Calculated properties

- NaMoCl6 (P42/m): r2SCAN+U+rVV10 ab-plane effective electron mass 4.5 m_0, m_e* along c 4.0 m_0
- intermetallic La₃Cu₄Al₄ (I4̄3m): r2SCAN elastic shear modulus 30.2 GPa, Young's modulus 80.1 GPa, Poisson coefficient 0.32, calculated density 5.68 g/cm^3, bulk modulus (K) 76.1 GPa, universal anisotropic index 0.72
- dipotassium triselenide (Cmc2₁), hole carriers: r2SCAN + SOC (remark: The undoped crystal's own electrons and holes change the coefficient by 10 μV/K or more up to 10¹⁹ per cm³ at 900 K, and the second set's often at heavier doping and lower temperature too. Those values, of which some even have their sign reversed, hang on the gap, and on giving electrons and holes the same relaxation time. r2SCAN usually makes a gap too narrow. HSE06 gives these bands a gap of 1.49 eV) maximum power factor per unit relaxation time (PF/τ) at 300 K 10 ×10¹⁰ W/(m K² s), maximum power factor per unit relaxation time (PF/τ) at 600 K 15 ×10¹⁰ W/(m K² s), maximum power factor per unit relaxation time (PF/τ) at 900 K 17 ×10¹⁰ W/(m K² s)
- Zn₄BeS₅ (zinc beryllium sulfide) (I4̄m2): r2SCAN (remark: signs depend on the cell's orientation) electronic EO coefficient r51^el 1.07 pm/V, electronic EO coefficient r13^el 1.08 pm/V
- Ni3Cu2 (R-3m): PBEsol magnetization M 0.29 μB/atom
- Sr9Ni3O14 (Pmmm): r2SCAN bulk modulus K 113 GPa
- Sr₄PdTi₃O₁₂ (strontium palladium titanium oxide) (P1̄), CB electrons: r2SCAN + SOC (remark: The undoped crystal's own electrons and holes change the coefficient by 10 μV/K or more up to 10¹⁸ per cm³ at 900 K, and the second set's often at heavier doping and lower temperature too. Those values hang on the gap, and on giving electrons and holes the same relaxation time. r2SCAN usually makes a gap too narrow) (S²σ/τ)_max at T = 600 K subject to abs(S) ≥ 100 μV/K 15 ×10¹⁰ W/(m K² s)
- stannic iodate (P1̄), chromium-for-tin substitution, in equilibrium with the phases into which the crystal would decompose: r2SCAN+rVV10 with HSE06 band edges E_f(q = +3, E_F = E_VBM) -0.75 eV, E_f(q = +2, E_F = E_VBM) -1.18 eV, E_f(q = +1, E_F = E_VBM) -0.54 eV, E_f(q = 0, E_F = E_VBM) 0.58 eV, E_f(q = -1, E_F = E_VBM) 2.20 eV, E_f(q = -3, E_F = E_VBM) 10.14 eV